Calculated properties

MnPtTe4 (space group C2/m)
functional: r2SCAN+rVV10
E_above_hull: 25 meV per atom
E_coh: 3.66 eV per atom
electronic density of states at the Fermi level N(EF): 0.32 per eV per atom
Sommerfeld constant without mass enhancement: 4.44 mJ/(mol K²)
density ρ: 8.18 g/cm³
formation energy with SOC: -0.381 eV per atom

Ba2Ag5GaAl4 (space group Amm2)
functional: r2SCAN
E_above_hull: 0.0 meV per atom
E_coh: 3.29 eV per atom
electronic density of states at the Fermi level N(EF): 0.34 per eV per atom
Sommerfeld constant without mass enhancement: 9.6 mJ/(mol K²)
density ρ: 6.21 g/cm³

Ba2NiZrS5 (space group Cmc2_1)
functional: r2SCAN+rVV10
vibrational entropy at 50 K: 36.9 J/(mol K)
vibrational entropy at 100 K: 105.3 J/(mol K)
vibrational entropy at 200 K: 219.6 J/(mol K)
vibrational entropy at 298 K: 299.7 J/(mol K)
vibrational entropy at 600 K: 450.9 J/(mol K)
vibrational entropy at 1000 K: 564.3 J/(mol K)

NbS3-I (space group P-1)
functional: r2SCAN+rVV10
vibrational entropy at 50 K: 6.0 J/(mol K)
vibrational entropy at 100 K: 23.6 J/(mol K)
vibrational entropy at 200 K: 63.6 J/(mol K)
vibrational entropy at 298 K: 95.2 J/(mol K)
vibrational entropy at 600 K: 159.2 J/(mol K)
vibrational entropy at 1000 K: 208.8 J/(mol K)

InAlPBi (space group P-4m2)
functional: PET-OMAD-S (machine-learned potential)
lowest optical-branch frequency at the BZ center (negative for an imaginary mode): 31.80 cm⁻¹
average linear thermal expansion coefficient at 300 K: 4.337 10⁻⁶/K
overall Grueneisen parameter (T = 300 K): 0.497
Cp(300 K): 92.36 J/(mol K)
298.15 K entropy: 147.24 J/(mol K)

VNiGe(010) (space group Pnma), 3.6 Å thick film
functional: PBEsol+DMFT
coefficient of the T-linear term in the electronic heat capacity: 9.639 mJ/(mol K²)

Hf3Pt4 (space group R-3)
functional: r2SCAN
E_above_hull: 31 meV per atom
E_coh: 7.15 eV per atom
electronic density of states at the Fermi level N(EF): 0.48 per eV per atom
Sommerfeld constant without mass enhancement: 7.91 mJ/(mol K²)
density ρ: 17.57 g/cm³
formation energy with SOC: -1.157 eV per atom

SrMgSn (space group P-62m)
functional: r2SCAN
E_above_hull: 27 meV per atom
E_coh: 2.90 eV per atom
electronic density of states at the Fermi level N(EF): 0.016 per eV per atom
Sommerfeld constant without mass enhancement: 0.12 mJ/(mol K²)
density ρ: 4.30 g/cm³
formation energy with SOC: -0.641 eV per atom

Sn3As (space group Pmm2)
functional: r2SCAN+rVV10
E_above_hull: 84 meV per atom
E_coh: 3.33 eV per atom
electronic density of states at the Fermi level N(EF): 0.39 per eV per atom
Sommerfeld constant without mass enhancement: 3.68 mJ/(mol K²)
density ρ: 6.77 g/cm³
formation energy with SOC: 0.036 eV per atom

V3Cr2Ga2 (space group C2/m)
functional: r2SCAN
E_above_hull: 77 meV per atom
E_coh: 3.94 eV per atom
electronic density of states at the Fermi level N(EF): 0.64 per eV per atom
Sommerfeld constant without mass enhancement: 10.50 mJ/(mol K²)
density ρ: 6.91 g/cm³

Mn6Ga2C (space group P4/mmm)
functional: PBEsol, quasi-harmonic to first order, at constant pressure, with the electrons' part, if any
remark: relaxed again to a c axis 7% shorter than its try's
isobaric heat capacity Cp at 300 K (PBEsol): 204.3 J/(mol K)

PtZn2Al (space group Pmmn)
functional: r2SCAN
E_above_hull: 101 meV per atom
E_coh: 3.57 eV per atom
electronic density of states at the Fermi level N(EF): 0.25 per eV per atom
Sommerfeld constant without mass enhancement: 2.32 mJ/(mol K²)
density ρ: 10.3 g/cm³
formation energy with SOC: -0.501 eV per atom

AgInGeSe4 (space group I-4)
functional: r2SCAN+rVV10
vibrational entropy at 50 K: 53.9 J/(mol K)
vibrational entropy at 100 K: 121.8 J/(mol K)
vibrational entropy at 200 K: 219.8 J/(mol K)
vibrational entropy at 298 K: 284.9 J/(mol K)
vibrational entropy at 600 K: 403.9 J/(mol K)
vibrational entropy at 1000 K: 492.1 J/(mol K)

Sc2HfZrO (space group P4/mmm)
functional: r2SCAN
E_above_hull: 102 meV per atom
E_coh: 5.78 eV per atom
electronic density of states at the Fermi level N(EF): 0.82 per eV per atom
Sommerfeld constant without mass enhancement: 9.70 mJ/(mol K²)
density ρ: 6.81 g/cm³
formation energy with SOC: -1.197 eV per atom

Zn3InGaO6 (space group R3m)
functional: r2SCAN
heat capacity at constant volume (50 K): 34 J/(mol K)
heat capacity at constant volume (100 K): 90 J/(mol K)
heat capacity at constant volume (200 K): 173 J/(mol K)
heat capacity at constant volume (298 K): 216 J/(mol K)
heat capacity at constant volume (600 K): 256 J/(mol K)
heat capacity at constant volume (1000 K): 267 J/(mol K)

stannite BeCu2SnS4
functional: PET-OMAD-S (machine-learned potential)
lowest optical-branch frequency at the BZ center (negative for an imaginary mode): 84.33 cm⁻¹
average linear thermal expansion coefficient at 300 K: 7.859 10⁻⁶/K
overall Grueneisen parameter (T = 300 K): 0.940
Cp(300 K): 175.52 J/(mol K)
298.15 K entropy: 226.08 J/(mol K)

Mo2N (space group R-3m)
functional: PBEsol+DMFT
coefficient of the T-linear term in the electronic heat capacity: 4.746 mJ/(mol K²)

anti-CdI2-type Ta2C
functional: r2SCAN
heat capacity at constant volume (50 K): 12.9 J/(mol K)
heat capacity at constant volume (100 K): 33.3 J/(mol K)
heat capacity at constant volume (200 K): 50.1 J/(mol K)
heat capacity at constant volume (298 K): 59.1 J/(mol K)
heat capacity at constant volume (600 K): 69.6 J/(mol K)
heat capacity at constant volume (1000 K): 72.9 J/(mol K)
experiment: heat capacity = 60.9 J/(mol K) (hexagonal, 298 K)

ScZrRuGa (space group P4mm)
functional: r2SCAN
E_above_hull: 49 meV per atom
E_coh: 5.38 eV per atom
electronic density of states at the Fermi level N(EF): 0.32 per eV per atom
Sommerfeld constant without mass enhancement: 3.00 mJ/(mol K²)
density ρ: 7.16 g/cm³

MnRu2Co (space group I4/mmm)
functional: PBEsol+DMFT
remark: not the ground state
coefficient of the T-linear term in the electronic heat capacity: 25.180 mJ/(mol K²)

Ti (space group Cmcm)
functional: r2SCAN
E_above_hull: 29 meV per atom
E_coh: 4.66 eV per atom
electronic density of states at the Fermi level N(EF): 0.99 per eV per atom
Sommerfeld constant without mass enhancement: 2.33 mJ/(mol K²)
density ρ: 4.61 g/cm³
experiment: Ti (P63/mmc): cohesive energy = 473 kJ/mol (298 K), Sommerfeld coefficient = 3.38 mJ/(mol K²), density = 4.55 g/cm³ (293 K)

ordered Ta0.5Nb0.5W0.5Mo0.5 (space group I4/mmm), (001) biaxial strain, ε = -1.5%
functional: PBEsol+DMFT
coefficient of the T-linear term in the electronic heat capacity: 2.860 mJ/(mol K²)

PdPt2Bi4 (space group C2/m)
functional: r2SCAN+rVV10
E_above_hull: 16 meV per atom
E_coh: 4.11 eV per atom
electronic density of states at the Fermi level N(EF): 0.47 per eV per atom
Sommerfeld constant without mass enhancement: 7.77 mJ/(mol K²)
density ρ: 12.91 g/cm³
formation energy with SOC: -0.191 eV per atom

HfPdSi (space group Pnma)
functional: r2SCAN
average linear thermal expansion coefficient at 300 K: 8.157 10⁻⁶/K
overall Grueneisen parameter (T = 300 K): 1.903
Cp(300 K): 69.00 J/(mol K)
298.15 K entropy: 89.97 J/(mol K)

Si7C (space group I-42m)
functional: PBEsol
lowest optical-branch frequency at the BZ center (negative for an imaginary mode): 156.7 cm⁻¹
average linear thermal expansion coefficient at 300 K: 2.171 10⁻⁶/K
overall Grueneisen parameter (T = 300 K): 0.405
Cp(300 K): 150.72 J/(mol K)
298.15 K entropy: 139.12 J/(mol K)

Ba3Mg2Bi2Sb2 (space group C2/m)
functional: r2SCAN+rVV10
E_above_hull: 29 meV per atom
E_coh: 3.33 eV per atom
electronic density of states at the Fermi level N(EF): 0.09 per eV per atom
Sommerfeld constant without mass enhancement: 1.98 mJ/(mol K²)
density ρ: 5.76 g/cm³
formation energy with SOC: -0.986 eV per atom

CuWO4 (space group P-1)
functional: r2SCAN
vibrational entropy at 50 K: 10.8 J/(mol K)
vibrational entropy at 100 K: 33.6 J/(mol K)
vibrational entropy at 200 K: 81.0 J/(mol K)
vibrational entropy at 298 K: 121.2 J/(mol K)
vibrational entropy at 600 K: 208.8 J/(mol K)
vibrational entropy at 1000 K: 280.8 J/(mol K)

La2FeIr3P4 (space group P-4m2)
functional: r2SCAN
E_above_hull: 31 meV per atom
E_coh: 5.81 eV per atom
electronic density of states at the Fermi level N(EF): 0.47 per eV per atom
Sommerfeld constant without mass enhancement: 11.0 mJ/(mol K²)
density ρ: 10.08 g/cm³
formation energy with SOC: -1.059 eV per atom

W2C (space group Pbcn)
functional: r2SCAN
specific heat c at T = 300 K: 0.160 J/(g K)
Cel: 0.9 J/(mol K)

CoNi2(001) (space group Immm), 11.0 Å thick film
functional: PBEsol+DMFT
coefficient of the T-linear term in the electronic heat capacity: 81.12 mJ/(mol K²)

Y4PdS3 (space group Cmmm)
functional: r2SCAN
E_above_hull: 42 meV per atom
E_coh: 5.57 eV per atom
electronic density of states at the Fermi level N(EF): 0.43 per eV per atom
Sommerfeld constant without mass enhancement: 8.16 mJ/(mol K²)
density ρ: 5.27 g/cm³

CaFe2Si2 (space group Fmmm)
functional: PBEsol+DMFT
coefficient of the T-linear term in the electronic heat capacity: 45.115 mJ/(mol K²)